Simulation summary

r2SCAN+rVV10 predicts that Sr2RaSeBr4 (No. 140) has a total magnetic moment per formula unit of 0.00 μB. PBEsol gives Fe10SnSi (C2/m) (remark: another spin order may be lower) a total magnetic moment per formula unit of 20.04 μB. r2SCAN predicts that In2Ti2Nb2N3 (indium titanium niobium nitride) (No. 166) has a total magnetic moment per formula unit of 0.00 μB. PBEsol gives PdCo2SiO4 (No. 42) (remark: another spin order may be lower) a total magnetic moment per formula unit of 5.96 μB. r2SCAN gives BaGe (barium germanide) (No. 63) a total magnetic moment per formula unit of 0.00 μB. r2SCAN predicts that intermetallic BaFe2Al9 (No. 191) has a total magnetic moment per formula unit of 0.00 μB. r2SCAN+rVV10 gives Rb2YNpSe4 (rubidium yttrium neptunium selenide) (No. 10) a total magnetic moment per formula unit of 4.0 μB. HSEsol gives Tl2CdGeTe4 (I-42m) a total magnetic moment per formula unit of 0.00 μB. r2SCAN gives K2NaPbF8 (potassium sodium lead fluoride) (No. 10) a total magnetic moment per formula unit of 1.00 μB. LDA gives Ba2FePbO6 (Fm-3m) (remark: not the ground state) a total magnetic moment per formula unit of 3.37 μB. r2SCAN gives intermetallic ZrFeCo4 (No. 216) a total magnetic moment per formula unit of 8.59 μB. TM predicts that intermetallic CoPtPdNi5 (No. 123) (remark: another spin order may be lower) has a total magnetic moment per formula unit of 5.86 μB. r2SCAN predicts that K2Ge2TaNbO10 (Pc) has a total magnetic moment per formula unit of 0.00 μB. r2SCAN predicts that Ca2SmTaO6 (calcium samarium tantalum oxide) (No. 4) (remark: 4f moments left out) has a total magnetic moment per formula unit of 0.00 μB. r2SCAN gives HfMoB4 (P6/mmm) a total magnetic moment per formula unit of 0.00 μB. r2SCAN+rVV10 predicts that BiNa6H2Br (No. 194) has a total magnetic moment per formula unit of 0.00 μB.